Simulation summary

Q: What does r2SCAN+rVV10 give for the 119Sn Mössbauer spectrum of SnCrTe3 (P21/m)?
A: The δ(Sn) relative to CaSnO3 or SnO2 is 2.66 mm/s, the Mössbauer quadrupole splitting of tin is 0.19 mm/s, the Vzz(Sn) is -2.04 ×10²¹ V/m² and the EFG asymmetry parameter η at the Sn site is 0.87.

Q: What does r²SCAN give for the 119Sn Mössbauer spectrum of SnPd5La (P4/mmm)?
A: The δ(Sn) relative to CaSnO3 or SnO2 is 1.62 mm/s, the Mössbauer quadrupole splitting of tin is 0.22 mm/s, the Vzz(Sn) is -2.65 ×10²¹ V/m² and the EFG asymmetry parameter η at the Sn site is 0.00.

Q: What does r²SCAN give for the 119Sn Mössbauer spectrum of Sn3Ga2Ba (P6/mmm)?
A: The δ(Sn) relative to CaSnO3 or SnO2 is 2.58 mm/s, the Mössbauer quadrupole splitting of tin is -0.61 mm/s, the Vzz(Sn) is 7.14 ×10²¹ V/m² and the EFG asymmetry parameter η at the Sn site is 0.46.

Task: estimate the r²SCAN result for the 119Sn Mössbauer spectrum of SnAuAg2 (I-4m2).
Answer: δ(Sn) relative to CaSnO3 or SnO2 2.26 mm/s, Mössbauer quadrupole splitting of tin -0.32 mm/s, Vzz(Sn) 3.91 ×10²¹ V/m² and EFG asymmetry parameter η at the Sn site 0.00

Q: What does r²SCAN give for the 119Sn Mössbauer spectrum of Sn2PuTlCl8 (P-1)?
A: The δ(Sn) relative to CaSnO3 or SnO2 is 3.94 mm/s, the Mössbauer quadrupole splitting of tin is 1.27 mm/s, the Vzz(Sn) is -15.2 ×10²¹ V/m² and the EFG asymmetry parameter η at the Sn site is 0.27.

Q: What does r2SCAN+rVV10 give for the 119Sn Mössbauer spectrum of SnIn6Te10 (C2)?
A: The δ(Sn) relative to CaSnO3 or SnO2 is 3.65 mm/s, the Mössbauer quadrupole splitting of tin is -0.25 mm/s, the Vzz(Sn) is 2.89 ×10²¹ V/m² and the EFG asymmetry parameter η at the Sn site is 0.53.

Task: estimate the r²SCAN result for the 119Sn Mössbauer spectrum of Sn2Sc2Sr2O (I4/mmm).
Answer: δ(Sn) relative to CaSnO3 or SnO2 1.80 mm/s, Mössbauer quadrupole splitting of tin 0.01 mm/s, Vzz(Sn) -0.149 ×10²¹ V/m² and EFG asymmetry parameter η at the Sn site 0.00

Q: What does r²SCAN give for the 119Sn Mössbauer spectrum of SnZnMgO4 (Imma)?
A: The δ(Sn) relative to CaSnO3 or SnO2 is 0.24 mm/s, the Mössbauer quadrupole splitting of tin is 0.88 mm/s, the Vzz(Sn) is -10.1 ×10²¹ V/m² and the EFG asymmetry parameter η at the Sn site is 0.57.